Computed values

Compound; Space group; System; Method; Remark; Result; lab value
ordered Sc3In0.75Al0.25; P4/mmm; -; r2SCAN meta-GGA; -; "elastic constant C11 113 GPa; elastic constant C12 42.8 GPa; elastic constant C13 42.8 GPa; elastic constant C33 112 GPa; elastic constant C44 51.5 GPa; elastic constant C66 52.5 GPa"; -
La6Sb3P2Se; C2/m; -; r²SCAN+rVV10; -; "interband imaginary permittivity ε″ at 0.5 eV 0.39; interband imaginary permittivity ε″ at 0.75 eV 0.25; interband imaginary permittivity ε″ at 1 eV 1.1; interband imaginary permittivity ε″ at 1.25 eV 4.1; interband imaginary permittivity ε″ at 1.5 eV 8.1; interband imaginary permittivity ε″ at 2 eV 7.5"; -
Ba2O5Y2; C2/m; electrons as charge carriers; r²SCAN + spin-orbit coupling; -; "Seebeck coefficient S at T = 900 K and doping concentration 1e+18 cm⁻³ -658 μV/K; Seebeck coefficient S at T = 900 K and doping concentration 1e+19 cm⁻³ -461 μV/K; Seebeck coefficient S at T = 900 K and doping concentration 1e+20 cm⁻³ -267 μV/K; Seebeck coefficient S at T = 900 K and doping concentration 1e+21 cm⁻³ -103 μV/K"; -
ScNbFeSi2; C2/m; -; HSE06 hybrid DFT; -; DOS within ~0.4 eV of E_F 0.497 states/eV per atom; -
4H-SiC; P63mc; P on C's site next to interstitial C; HSE06 hybrid DFT; shallow levels aren't counted; minimum stable charge -1 e; -
Zr3Ru2Fe; P4/mmm; at 12 GPa; PBEsol+DMFT; -; "maximum long-time d-shell magnetic moment in the paramagnetic phase 0.312 μB; maximum short-time (τ = 0) d-shell moment 1.691 μB; ratio of the quasiparticle effective mass to the band mass 1.307"; -
NaBaPdH3; P63/mmc; electrons; HSE06 + spin-orbit coupling; -; "peak thermoelectric power factor per relaxation time at room temperature 30 ×10¹⁰ W/(m K² s); peak thermoelectric power factor per relaxation time at 600 K 78 ×10¹⁰ W/(m K² s); peak thermoelectric power factor per relaxation time at 900 K 110 ×10¹⁰ W/(m K² s)"; -
TlMnF4·H2O; C2/c; -; r²SCAN+U; without LO-TO splitting; highest-frequency Γ mode without LO–TO splitting 3577 1/cm; -
SrZr(BO3)2; R-3; electrons; r²SCAN + spin-orbit coupling; -; "peak thermoelectric power factor per relaxation time at room temperature 17 ×10¹⁰ W/(m K² s); peak thermoelectric power factor per relaxation time at 600 K 22 ×10¹⁰ W/(m K² s); peak thermoelectric power factor per relaxation time at 900 K 20 ×10¹⁰ W/(m K² s)"; -
Nb2PdS4Se2; C2/m; -; r²SCAN + spin-orbit coupling; The undoped crystal's own electrons and holes change the coefficient by 10 μV/K or more up to 10²¹ per cm³ at 300 K, up to 10²¹ at 600 K and up to 10²¹ at 900 K, and the second set's often at heavier doping and lower temperature too. Those values, of which some even have their sign reversed, hang on the overlap, and on giving electrons and holes the same relaxation time. r2SCAN can close a real gap; "undoped electrical conductivity over relaxation time along the third principal axis at room temperature 2.2 ×10¹⁸ per Ω m s; undoped electrical conductivity over relaxation time along the third principal axis at 600 K 2.5 ×10¹⁸ per Ω m s; undoped electrical conductivity over relaxation time along the third principal axis at 900 K 2.8 ×10¹⁸ per Ω m s"; -
AgCr2O8Y; I-4; electrons as charge carriers; r²SCAN + spin-orbit coupling; The undoped crystal's own electrons and holes change the coefficient by 10 μV/K or more up to 10¹⁸ per cm³ at 900 K, and the second set's often at heavier doping and lower temperature too. Those values hang on the gap, and on giving electrons and holes the same relaxation time. r2SCAN usually makes a gap too narrow. HSE06 gives these bands a gap of 2.37 eV; "Seebeck coefficient S at room temperature and doping concentration 1e+18 cm⁻³ -598 μV/K; Seebeck coefficient S at room temperature and doping concentration 1e+19 cm⁻³ -400 μV/K; Seebeck coefficient S at room temperature and doping concentration 1e+20 cm⁻³ -206 μV/K; Seebeck coefficient S at room temperature and doping concentration 1e+21 cm⁻³ -55 μV/K"; -
RbKIn2I4; P2/m; -; r²SCAN+rVV10; -; "density-of-states mass of conduction electrons 0.49 m₀; conduction band effective density of states N_c at room temperature 8.7e+18 cm⁻³; ΔE to next CB 0.56 eV; hole effective mass m_p* 3.0 m₀; m*_DOS,h 6.2 m₀; effective density of states in the valence band at room temperature 3.9e+20 cm⁻³"; -
C3GeSi4; P-43m; -; OFR2; -; computed E_g 0.00 eV; -
ordered Mg0.25Hg0.75S; P-43m; neutral sulfur vacancy, under sulfur-rich conditions; r²SCAN+rVV10; -; energy of formation 1.83 eV; -
Th2S3-type O3Ti2; -; -; HSE06 hybrid DFT; -; computed E_g 0.83 eV; O3Ti2 (corundum, R-3c): band gap 0.2 eV (approximate, semiconducting phase below 390 K)
Al2La4O9; P2_1/c; magnesium dopant on a lanthanum site, Wyck. 4e, frac. coords 0.47 0.58 0.19, defect's lowest-energy growth limit; r²SCAN with HSE06 band edges; -; "E_form at the VBM (q = +2) 2.21 eV; E_form at the VBM (q = 0) 2.96 eV; E_form at the VBM (q = -1) 4.33 eV"; -
Al2Ir2Y; P4/nmm; -; r2SCAN meta-GGA; -; density of states at the Fermi energy 0.41 per eV per atom; -
InGa2AlP4; R3m; -; HSE06 hybrid DFT; -; computed lowest direct band-gap energy E_dir 2.152 eV; -
FeMnS3 (010) surface; P2_1/m; 11.3 Å slab; DFT (PBEsol); doubtful; E_surf 0.69 J/m^2; -
AgInTe3Zn; C222_1; -; HSEsol; -; formation energy from the elements -0.44 eV atom⁻¹; -
antiperovskite Co4N; -; phosphorus dopant on a nitrogen site, on 1 of 8 sublattice sites; rMS-RPBEl; doubtful: it includes the strain energy of another functional's geometry; substitution energy 0.80 eV; -
Cl6K2Si; Fm-3m; -; r²SCAN+rVV10; -; effective mass of electrons 0.53 m₀; -
NbS; P-6m2; -; MS2; -; "DOS within ~0.2 eV of E_F 0.626 states/eV per atom; mean Fermi velocity ⟨v_F⟩ 5.809 10⁵ m/s"; -
AgLa4S7; C2/m; (010) plane strained biaxially by +2.4%; OFR2; doubtful: a missing or small moment may come from starting with too little spin, or none; DOS within ~0.4 eV of E_F 0.066 states/eV per atom; -